DFT results

| formula | space group | method | result |
|---|---|---|---|
| MgZn8As2Se4S2 | Imm2 | r²SCAN+rVV10 | unit cell volume (Z = 2) 726.6 Å³; volume per atom 21.37 Å³ |
| Na$_2$Be$_2$PAs | P-6m2, #187 | rSCAN | unit cell volume (6 atoms) 107.5 Å³ |